Calculated properties

crystal; symmetry; case; method; remark; result
TlBrCl₄; C2/c, monoclinic; -; r2SCAN+rVV10; -; "average Tl Bader charge 1.37 e; average Br Bader charge 0.20 e; average Cl Bader charge -0.39 e"
TiFe₂Pt₈; C2/m, monoclinic; -; r2SCAN; -; "elastic constant C11 354 GPa; elastic constant C12 203 GPa; elastic constant C13 150 GPa; elastic constant C22 314 GPa; elastic constant C23 198 GPa; elastic constant C33 360 GPa"
27R-carborundum; -; B_C defect, 3a site at (0, 0, 0.03); r2SCAN with HSE06 band edges; -; "number of unpaired electrons per defect of charge +1 0.00; number of unpaired electrons per defect of charge 0 1; number of unpaired electrons per defect of charge -1 0.00"
scandium monosulphide (ScS); R3m, rhombohedral; (011̄2)-oriented surface; RPBE; on the Sc side of (01−12), next to Sc; "RPBE activation energy for N₂ dissociation from the gas phase 0.19 eV; RPBE energy barrier for N₂ dissociation from the molecularly adsorbed state 1.59 eV; DFT-RPBE transition state energy for dissociative chemisorption of N₂ 0.19 eV; E_ads(dissociated N₂, adjacent fragments, RPBE) -2.18 eV"
Mg₃Hg₂Se₃Te₂; Cm, monoclinic; -; r2SCAN; -; min. optical phonon freq. at Γ (imag. as negative) 19.13 1/cm
RhAu₈; I4/mmm, tetragonal; -; r2SCAN; -; mean atomic volume 17.1 Å³ per atom
TiP₂S₆; Fdd2, orthorhombic; (110)-oriented surface, top layer P, then half a layer of S, 3 S and P; r2SCAN; -; "onset of empty surface states below the bulk CB edge 0.35 eV; direction-averaged surface stress (tensile positive) 0.1 N/m"
AlV₃O₉; C2/c, monoclinic; Oᵢ defect; r2SCAN with HSE06 band edges; -; "(+/2+) thermodynamic transition level above the valence band edge 0.01 eV; (+/2+) thermodynamic transition level below the conduction band edge 3.88 eV; (0/+) thermodynamic transition level above the valence band edge 1.81 eV; (0/+) thermodynamic transition level below the conduction band edge 2.09 eV; (2−/0) thermodynamic transition level above the valence band edge 2.26 eV; (2−/0) thermodynamic transition level below the conduction band edge 1.64 eV"
Ag3FeBr6; P21; -; r2SCAN+U+rVV10; -; mean atomic volume 27.4 Å³ per atom
C13H10N4Se5; C2; -; rVV10; doubtful: the cells may differ in a second way, such as a distortion that only some of them made, so their differences needn't come from the stated change; mean atomic volume 12.6 Å³ per atom
Sr2Zn6Sn3; P-62m; -; r2SCAN; -; "average Sr Bader charge 1.38 e; average Zn Bader charge -0.06 e; average Sn Bader charge -0.79 e"
RaTeO₃; P2₁/m, monoclinic; -; r2SCAN; -; "average Ra Bader charge 1.70 e; average Te Bader charge 2.19 e; average O Bader charge -1.30 e"